- MnZrSe4 (space group C2/m, monoclinic), temp. 300 K: r2SCAN+rVV10 (remark: metallic, and in good metals electrons carry most of the heat; the lattice part leaves out scattering by electrons, so may be too high) phonon thermal conductivity 4.2 W/m-K, lattice thermal conductivity κl in the absence of isotopic disorder 4.2 W/m-K, lattice thermal conductivity including grain-boundary scattering (100 nm grains) 2.8 W/m-K, phonon thermal diffusivity Dph 2.5 mm²/s, CV 1.68 MJ/(m³ K), heat-capacity-weighted mean anharmonic linewidth relative to frequency (%) 2.4